Calculated properties

r2SCAN+rVV10 run on C₃H₄AgN₃ in Pna2₁ finished: heat of formation = 0.0 eV/atom
DFT-HSE06 run on ReSi₂O₆ in P3̄1m finished: calculated minimum direct band gap = 2.99 eV
r2SCAN with HSE06 band edges run on Cu3NbSe2S2 in Cmm2, S vacancy finished: FWHM at 300 K of the luminescence from electron capture by a centre of charge +1 = 0.33 eV
r2SCAN with spin–orbit coupling run on SrAu2P4 in Fddd (remark: The undoped crystal's own electrons and holes change the coefficient by 10 μV/K or more up to 10¹⁸ per cm³ at 300 K, up to 10¹⁹ at 600 K and up to 10²⁰ at 900 K, and the second set's often at heavier doping and lower temperature too. Those values hang on the gap, and on giving electrons and holes the same relaxation time. r2SCAN usually makes a gap too narrow. HSE06 gives these bands a gap of 0.45 eV) finished: undoped a-axis Seebeck coefficient at 300 K = 157 μV K⁻¹, undoped a-axis Seebeck coefficient at 600 K = 119 μV K⁻¹, undoped a-axis Seebeck coefficient at 900 K = 102 μV K⁻¹, intrinsic Seebeck coefficient along the b axis at 300 K = 156 μV K⁻¹, intrinsic Seebeck coefficient along the b axis at 600 K = 73 μV K⁻¹, intrinsic Seebeck coefficient along the b axis at 900 K = 53 μV K⁻¹
PBEsol+SOC run on Ni₆PtMn in P4/mmm, 1 + 1 superlattice finished: density of states within about 0.4 eV of the Fermi energy = 1.444 states/eV per atom, maximum local spin moment = 3.103 Bohr magnetons, magnitude of the largest atomic orbital magnetic moment = 0.086 Bohr magnetons
r2SCAN+rVV10 run on ZrCaSe₃ in Pnma finished: effective hole mass parallel to a = 0.35 m₀, hole effective mass along b = 0.85 m₀, hole effective mass along the c axis = 1.8 m₀
DFT-HSE06 run on CuNiCo₄ in P6̄ finished: total magnetic moment per atom = 1.4 μ_B/atom
r2SCAN+rVV10 run on PdRh2Te6 in C2/m finished: interband ε2 at 3 eV = 15, interband ε2 at 5 eV = 6.1
HSE06 with spin–orbit coupling run on TiCu₄Te₄ in I4̄2m finished: ratio of electrical conductivity to relaxation time at 900 K without doping = 0.0011 ×10¹⁸ per Ω m s
DFT-r2SCAN run on Sn₆Au₂PtNi in P2₁/c finished: heat of formation = -0.2 eV/atom
DFT-r2SCAN run on GdLa₇O₁₂ in I2₁2₁2₁, at 600 K finished: frequency ω at which the normalized cumulative κL of 100 nm grains reaches 50% = 51 cm-1, frequency ω at which the normalized cumulative κL of 100 nm grains reaches 90% = 117 cm-1
DFT-r2SCAN run on Zr₃Mg in contact with amorphous Al₂O₃ (remark: a learned potential made the glass; this method failed a lab check: effective work function on HfO₂) finished: effective metal work function = 3.484 eV
r2SCAN+U run on ZrV2F8 in C2/m finished: B0 = 68 GPa
DFT-HSE06 run on InHgTlCl₆ in P312 finished: lowest optical-branch frequency at the BZ center (negative for an imaginary mode) = 28.93 cm-1
DFT-HSE06 run on monoclinic Ga₂O₃, (Si_Ga–Ge_Ga) defect complex finished: net magnetic moment of the defect with charge +2 = 0 Bohr magnetons
DFT-PBEsol run on Hg₃Pt₂Sr in P6/mmm finished: heat of formation = -0.4 eV/atom